Calculated properties

formula & space group & theory & remark & result \\
\hline
monoclinic Fe$_{4}$Co$_{2}$PtNi & C2/m, monoclinic & PBE & - & unit cell volume 192.9 Å³; number of formula units Z 2; volume per atom 12.06 Å³ \\
cubic Ni$_{3}$RhSe$_{4}$ & P$\bar{4}$3m, cubic & r²SCAN & - & unit cell volume 145.0 Å³; number of atoms in the cell 8; volume per atom 18.13 Å³ \\
trigonal BaGa$_{2}$H$_{2}$ & P$\bar{3}$m1, trigonal & PBE & - & unit cell volume (Z = 1) 89.85 Å³; volume per atom 17.97 Å³ \\
hexagonal Zr$_{5}$Si$_{3}$B & P6$_{3}$/mcm, hexagonal & r²SCAN & - & unit cell volume (18 atoms) 315.7 Å³ \\
orthorhombic LaW$_{2}$N$_{3}$ & Cmmm, orthorhombic & r²SCAN & - & unit cell volume (Z = 2) 168.0 Å³ \\
orthorhombic WMoO$_{6}$ & Pmm2, orthorhombic & PET-OMat-S (machine-learned potential) & - & unit cell volume (8 atoms) 114.6 Å³; volume per atom 14.33 Å³ \\
tetragonal TiIrRhIn & I$\bar{4}$m2, tetragonal & PET-OMat-S (machine-learned potential) & - & unit cell volume 127.5 Å³; number of formula units Z 2; volume per atom 15.93 Å³ \\
trigonal TlLiIrCl$_{6}$ & P312, trigonal & PBEsol & - & unit cell volume 217.7 Å³; number of atoms in the cell 9; volume per atom 24.19 Å³ \\
monoclinic Ge$_{2}$Si$_{3}$ & C2/m, monoclinic & PET-OMAD-S (machine-learned potential) & - & unit cell volume 419.5 Å³; number of atoms in the cell 20 \\
C8H19AlCl2N2 & P21 & rVV10 & - & unit cell volume 598.1 Å³; number of atoms in the cell 64 \\
orthorhombic GaAlPAs & Pmm2, orthorhombic & SCAN & - & unit cell volume 86.50 Å³; number of formula units Z 1 \\
Ta5Nb & R-3m & OFR2 & - & unit cell volume (hexagonal axes) 329.6 Å³; number of atoms in the cell 18; volume per atom 18.31 Å³ \\
Co2AlCu & P-6m2 & MACE-MPA-0 (machine-learned potential) & - & unit cell volume 46.92 Å³; number of formula units Z 1 \\
tetragonal SrCaMo$_{2}$O$_{8}$ & I$\bar{4}$, tetragonal & rVV10+U & - & unit cell volume (24 atoms) 336.5 Å³ \\
cubic Si$_{5}$Ge$_{3}$ & P$\bar{4}$3m, cubic & MACE-MPA-0 (machine-learned potential) & - & unit cell volume 171.0 Å³; number of formula units Z 1; volume per atom 21.38 Å³ \\
tetragonal Sr$_{2}$ZrO$_{4}$ & P4$_{2}$/ncm, tetragonal & r²SCAN & - & unit cell volume 432.3 Å³; number of atoms in the cell 28; volume per atom 15.44 Å³ \\
hcp Mg & P63/mmc & PBEsol & - & unit cell volume 44.99 Å³; number of atoms in the cell 2 \\
cubic MgRh$_{2}$Si & Fm$\bar{3}$m, cubic & r2SCAN+SOC & - & unit cell volume 210.8 Å³; number of atoms in the cell 16; volume per atom 13.18 Å³ \\
alpha-GeS & - & rev-vdW-DF2 & - & unit cell volume (8 atoms) 167.3 Å³ \\
monoclinic YCl$_{3}$ & C2/m, monoclinic & optB86b-vdW & - & unit cell volume (16 atoms) 476.8 Å³ \\
hexagonal IrO$_{3}$ & P6$_{3}$22, hexagonal & r²SCAN & - & unit cell volume 83.68 Å³; number of atoms in the cell 8 \\
Si6C5Ge & P3m1 & rev-vdW-DF2 & - & unit cell volume (12 atoms) 148.8 Å³ \\
orthorhombic CuAgZnBr$_{4}$ & P222, orthorhombic & r²SCAN & - & unit cell volume (7 atoms) 197.1 Å³ \\
rhombohedral HgInAsS & R3m, rhombohedral & HSE06 & - & unit cell volume (hexagonal axes) 328.0 Å³; number of formula units Z 3 \\
CdI2-type TiTe$_{2}$ & - & BLYP & it relaxed far from the starting structure & unit cell volume 173.6 Å³; number of atoms in the cell 3 \\
tetragonal Pb$_{2}$ZnGe$_{2}$O$_{7}$ & P$\bar{4}$2$_{1}$m, tetragonal & SevenNet-0 (machine-learned potential) & - & unit cell volume 380.8 Å³; number of atoms in the cell 24 \\
orthorhombic BaAuSn & Pnma, orthorhombic & r²SCAN & - & unit cell volume 346.2 Å³; number of formula units Z 4 \\
orthorhombic C$_{4}$H$_{9}$NSe$_{3}$ & P2$_{1}$2$_{1}$2$_{1}$, orthorhombic & rVV10 & - & unit cell volume (68 atoms) 906.5 Å³ \\
rhombohedral Rb$_{2}$MnHgCl$_{6}$ & R$\bar{3}$, rhombohedral & MACE-MPA-0 (machine-learned potential) & not the ground state & unit cell volume (hexagonal axes, 30 atoms) 841.6 Å³; volume per atom 28.05 Å³ \\
cubic BiSc$_{3}$S$_{6}$ & Ia$\bar{3}$, cubic & HSE06 & - & unit cell volume 1832 Å³; number of atoms in the cell 80; volume per atom 22.90 Å³ \\
tetragonal Co$_{4}$IrRhSi$_{2}$ & P$\bar{4}$m2, tetragonal & r²SCAN & doubtful: it relaxed to a cell whose proportions differ from the given one's by over 8% & unit cell volume (Z = 1) 94.47 Å³ \\
tetragonal Pb$_{3}$MgSe$_{4}$ & P4/mmm, tetragonal & HISS & - & unit cell volume (8 atoms) 218.7 Å³ \\